Computed values

At the PBEsol level, MgZn3C4N8 (space group C2, #5) shows a volume of the unit cell of 423.9 Å³ and a number of formula units Z of 2.
According to r²SCAN+rVV10, half-Heusler ScRhTe has a volume of the unit cell (Z = 4) of 245.0 Å³.